Computed values

r²SCAN+rVV10 predicts that Pa-3 PdSb2(100) on Fm-3m TiC(100) has a W_sep of 0.99 J/m², a closest atomic contact across the interface of 2.25 Å and an interfacial contact potential of 0.08 eV.
HSE06 predicts that CdZrTeO6 [P312, No. 149] has a calculated E_g of 3.7 eV.